DFT results

Calculations on O3-LiCoO₂ with HSE06 yield a cell volume V (hexagonal axes, 12 atoms) of 94.80 Å³.
Calculations on RbBa₂Ta₃O₁₀ [I4mm, tetragonal] with r²SCAN yield a cell volume V (32 atoms) of 484.2 Å³ and a volume per atom of 15.13 Å³.
Calculations on Bi₃Sb₃Se₄S₂Te₃ [P1, triclinic] with r²SCAN+D3(BJ) yield a cell volume V of 438.8 Å³, a number of formula units Z of 1 and a volume per atom of 29.26 Å³.
Calculations on AuBiS₂ [R3̄m, rhombohedral] with PBEsol yield a cell volume V (hexagonal axes, Z = 3) of 250.1 Å³.
With HSEsol, we obtain for Li₂GaAlO₄ [I4̄, tetragonal] a cell volume V of 163.0 Å³, a number of formula units Z of 2 and a volume per atom of 10.19 Å³.
With PET-OMat-S (machine-learned potential), we obtain for FeS [F4̄3m, cubic] a cell volume V of 129.6 Å³, a number of atoms in the cell of 8 and a volume per atom of 16.20 Å³.
With GFN1-xTB (tight binding), we obtain for Sn₃Si₅ [P4̄3m, cubic] a cell volume V of 204.7 Å³ and a number of atoms in the cell of 8.
With LDA, we obtain for HfS [I4₁md, tetragonal] a cell volume V of 130.2 Å³ and a number of formula units Z of 4.
Calculations on CaZrO₃ [R3c, rhombohedral] with PET-OMAD-S (machine-learned potential) yield a cell volume V (hexagonal axes) of 391.0 Å³ and a number of formula units Z of 6.
With PBEsol, we obtain for LiTiPO [Pmma, orthorhombic] a cell volume V of 114.8 Å³ and a number of atoms in the cell of 8.
With PBE, we obtain for FeCoPtNi [Pmmm, orthorhombic] a cell volume V of 49.74 Å³ and a number of formula units Z of 1.
With LDA, we obtain for TmZn [Pm3̄m, cubic] a cell volume V of 39.56 Å³ and a number of formula units Z of 1.
With SevenNet-0 (machine-learned potential), we obtain for calcite-type VBO3 [R-3c] a cell volume V (hexagonal axes, 30 atoms) of 282.3 Å³.
Calculations on rock salt TaC with PET-OMat-S (machine-learned potential) yield a cell volume V (Z = 4) of 89.77 Å³.
With r²SCAN+D3(BJ), we obtain for InGaS₃ [Cmc2₁, orthorhombic] a cell volume V of 444.6 Å³, a number of formula units Z of 4 and a volume per atom of 22.23 Å³.
Calculations on YNi₃P₃ [I4/mmm, tetragonal] with r²SCAN yield a cell volume V (28 atoms) of 405.7 Å³ and a volume per atom of 14.49 Å³.
With r²SCAN+U, we obtain for Fe₆O₇F₅ [P1, triclinic] a cell volume V of 193.5 Å³ and a number of formula units Z of 1.
Calculations on In₃P₂As [Cc, monoclinic] with MACE-MPA-0 (machine-learned potential) yield a cell volume V of 661.4 Å³ and a number of atoms in the cell of 24.
With r²SCAN+U, we obtain for tetragonal La₄Ni₃O₁₀ a cell volume V (Z = 2) of 413.1 Å³.
Calculations on TaSi₂C₃ [P3m1, trigonal] with PET-MAD-S 1.6 (machine-learned potential) yield a cell volume V (Z = 1) of 69.57 Å³ and a volume per atom of 11.59 Å³.
With r²SCAN, we obtain for Cr₃ZnSb₃Te [P3m1, trigonal] a cell volume V (8 atoms) of 184.6 Å³ and a volume per atom of 23.08 Å³.
Calculations on SrMgGe₄ [P6/mmm, hexagonal] with vdW-DF-cx yield a cell volume V (6 atoms) of 133.1 Å³.
Calculations on Ta₂MoC₃ [I4/mmm, tetragonal] with PBE yield a cell volume V (12 atoms) of 132.0 Å³ and a volume per atom of 11.00 Å³.
With HSE06, we obtain for LiHgSeI [R3m, rhombohedral] a cell volume V (hexagonal axes) of 370.0 Å³ and a number of formula units Z of 3.
With rev-vdW-DF2, we obtain for VSn₂PtS₈ [P3̄m1, trigonal] a cell volume V of 246.6 Å³, a number of formula units Z of 1 and a volume per atom of 20.55 Å³.
Calculations on Ta₂Pd [I4/mmm, tetragonal] with PBEsol yield a cell volume V of 98.80 Å³ and a number of atoms in the cell of 6.
With PBEsol, we obtain for WNi3 [Pmmn] a cell volume V (Z = 2) of 91.92 Å³ and a volume per atom of 11.49 Å³.
Calculations on SrRu₂GeB [F222, orthorhombic] with PBE yield a cell volume V of 732.0 Å³ and a number of atoms in the cell of 40.
With r²SCAN+rVV10, we obtain for V₄Ni₃ [P6/mmm, hexagonal] a cell volume V of 82.70 Å³ and a number of atoms in the cell of 7.
With r²SCAN, we obtain for half-Heusler ScAuSn a cell volume V (12 atoms) of 269.9 Å³ and a volume per atom of 22.49 Å³.
Calculations on gray As [R3̄m, rhombohedral] with r²SCAN+D3(BJ) yield a cell volume V (hexagonal axes) of 129.5 Å³ and a number of atoms in the cell of 6.
With PET-OMAD-S (machine-learned potential), we obtain for Cu3Te2 [P4mm] a cell volume V of 94.21 Å³ and a number of atoms in the cell of 5.